Calculated properties

copper by PET-MAD-S 1.6 (machine-learned potential) => conventional cell volume 45.85 Å³, number of atoms in the cell 4, volume per atom 11.46 Å³
Zr3ScCd4 [I4mm] by HISS+SOC => conventional cell volume (Z = 2) 354.2 Å³
ScHTe [P-6m2] by r²SCAN => conventional cell volume (3 atoms) 50.10 Å³, volume per atom 16.70 Å³
In3Ga2BP6 [P3m1] by SG4 => conventional cell volume (12 atoms) 253.3 Å³
Ta4Fe4Si7 [I4/mmm] by r²SCAN => conventional cell volume (60 atoms) 784.2 Å³, volume per atom 13.07 Å³
Pd2Pt4Cu [C2/m] by r²SCAN => conventional cell volume 205.7 Å³, number of formula units Z 2
Cs2K2SnGeF12 [C2] by GGA-PBEsol => conventional cell volume 783.9 Å³, number of formula units Z 2
Rb3BiBr6 [P42/m] by r2SCAN+rVV10 => conventional cell volume (Z = 2) 708.6 Å³
TiCrRu5Ir [Amm2] by HSE => conventional cell volume (Z = 2) 214.5 Å³
h-tungstia [P6/mmm] by GGA-PBE => conventional cell volume (12 atoms) 184.8 Å³
Ir4BiSb3P4 [P1] by PET-OMat-S (machine-learned potential) => conventional cell volume 231.5 Å³, number of formula units Z 1
Sr2PbSnO [P4/mmm] by GGA-PBEsol => conventional cell volume (Z = 1) 128.2 Å³, volume per atom 25.65 Å³
Rb2PbCdBr4Cl2 [P21/c] by r2SCAN+rVV10 => conventional cell volume (Z = 2) 654.0 Å³
Cs3Bi3S3Te2Se [Cm] by HSE => conventional cell volume 830.2 Å³, number of formula units Z 2, volume per atom 34.59 Å³
chromic bromide [R-3] by r2SCAN+rVV10 => conventional cell volume (hexagonal axes) 635.3 Å³, number of formula units Z 6
LuSiO [R-3m] by HSE => conventional cell volume (hexagonal axes) 294.3 Å³, number of formula units Z 6
half-Heusler TaIrGe by r²SCAN => conventional cell volume 214.2 Å³, number of atoms in the cell 12
GaAlNP [P3m1] by GGA-PBEsol => conventional cell volume (Z = 2) 121.1 Å³
Ca2AgSn2 [C2/m] by r²SCAN => conventional cell volume 540.6 Å³, number of formula units Z 4
BiGa3O6 [Cmc21] by r2SCAN+rVV10 => conventional cell volume 1542 Å³, number of formula units Z 12
NiAgIn4 [P4/mmm] by SevenNet-0 (machine-learned potential) => conventional cell volume 135.1 Å³, number of atoms in the cell 6
sodium tetrasilicate [Ccc2] by r2SCAN+rVV10 => conventional cell volume (60 atoms) 836.4 Å³
Sc2Ni2SnTe [P-4m2] by GGA-PBE => conventional cell volume 232.0 Å³, number of formula units Z 2
La2Rh4Zn3 [R-3m] by r²SCAN => conventional cell volume (hexagonal axes) 978.5 Å³, number of atoms in the cell 54